Calculated properties

Q: What does GGA-PBEsol give for cubic PbTiO3 in Pm-3m?
A: The unit-cell volume is 60.40 Å³ and the number of atoms in the cell is 5.

Q: What does r²SCAN give for Hf3ZrC in Pm-3m, No. 221?
A: The cell volume is 94.88 Å³ and the number of atoms in the cell is 5.

Q: What does vdW-DF3-opt2 give for Cs3As (cesium arsenide) in P63cm, No. 185?
A: The unit cell volume (24 atoms) is 1093 Å³ and the volume per atom is 45.56 Å³.

Task: estimate the DFT-LDA result for In2AlSbAs2 in I-4m2, No. 119.
Answer: cell volume (12 atoms) 330.7 Å³

Task: estimate the r²SCAN result for Eu3Cu2Se4 in C2/c, No. 15.
Answer: cell volume (36 atoms) 880.6 Å³

Q: What does r2SCAN+rVV10 give for Na2ZnSnS4 in I-4, No. 82?
A: The unit cell volume is 382.6 Å³ and the number of formula units Z is 2.

Task: estimate the r²SCAN result for KAuI2 (potassium diiodoaurate) in C2/m, No. 12.
Answer: cell volume V (8 atoms) 438.8 Å³

Q: What does PET-OMat-S+D3(BJ) (machine-learned potential) give for Hg4SeTe3 in Cm?
A: The volume of the unit cell is 540.1 Å³, the number of formula units Z is 2 and the volume per atom is 33.76 Å³.